DFT results

C32H30N6O6V2 (space group P-1) by r2SCAN+rVV10 → V/N 9.4 A^3/atom
CaPtSi₃ (calcium platinum silicide) (space group I4mm, No. 107), (001) face, a half layer of Ca termination above Si by DFT-r2SCAN → vacuum work function 3.26 eV
ZrNbGe (space group I4/mmm) by DFT-r2SCAN → mean atoms-in-molecules (AIM) charge on Zr 1.37 e, mean atoms-in-molecules (AIM) charge on Nb 0.36 e, mean atoms-in-molecules (AIM) charge on Ge -1.73 e
Cd₂ZnTe₂Se (space group Cmc2₁, No. 36), holes by HSE06 + spin-orbit coupling → 300 K Seebeck coefficient when doped to 1e+18 carriers per cubic centimeter 403 uV/K, 300 K Seebeck coefficient when doped to 1e+19 carriers per cubic centimeter 222 uV/K, 300 K Seebeck coefficient when doped to 1e+20 carriers per cubic centimeter 109 uV/K, 300 K Seebeck coefficient when doped to 1e+21 carriers per cubic centimeter 32 uV/K
La₈SnBi₅ intermetallic (space group I-4, No. 82) by r2SCAN+rVV10 → V/N 34.1 A^3/atom
bismuth pyrotitanate (space group C2/m, No. 12) by DFT (LDA) → calculated E_g 2.61 eV [measured: Bi2Ti2O7 (pyrochlore, Fd-3m): band gap 2.8 eV (approximate)]
3C-silicon carbide, point defect P_Si by DFT-HSE06 → net spin magnetic moment m_s at defect charge +1 0 Bohr magnetons
T-lanthanum cuprate (space group I4/mmm, No. 139) by PBEsol+U → optical permittivity ε_opt 6.24, refr. index 2.50, linear birefringence 0.176, below-gap reflectance 0.183, electronic dipole polarizability 14.1 Å³ per formula unit, highest polar LO phonon frequency 732 cm⁻¹ [measured: La2CuO4 (Cmce): electronic permittivity 5]
calcium magnesium pyrophosphate (space group P-1, No. 2), point defect V_Mg by r2SCAN with HSE06 band edges → emission FWHM at 300 K for electron capture in charge state -1 0.89 eV
Ta₆W intermetallic (space group C2/m, No. 12) by DFT-r2SCAN → bare Drude plasma energy 6.80 eV, smallest principal value of unscreened ħω_p 5.90 eV, position of the lowest plasmon resonance 23.06 eV, plasmonic quality factor −ε_1/ε_2 at 633 nm 0.10, opaque-surface solar absorptance α_sol 34 %, fraction of daylight transmitted by a 10-nm-thick film 33 %
Ba2SrSiCl2 (space group Immm) by r2SCAN+rVV10 → lowest q = 0 optical phonon frequency ν_opt (minus sign if imaginary) 63.80 cm⁻¹
Cd3ZnO4 (space group Cmmm) by DFT-r2SCAN → Zn–O nearest-neighbor distance 2.09 Å, Cd–O nearest-neighbor distance 2.29 Å